tetragonal SnZn2S4 (P-42m) | r2SCAN shifted to the HSE06 gap | refractive index at 589 nm (across c): 2.55 | refractive index at 589 nm (along c): 2.52
monoclinic AgSr2Cl6 (P2_1/c) | r2SCAN+rVV10 shifted to the HSE06 gap | refractive index at 589 nm (along b): 1.88 | refractive index at 589 nm (at 52° from a): 2.14 | refractive index at 589 nm (at 17° from c): 2.21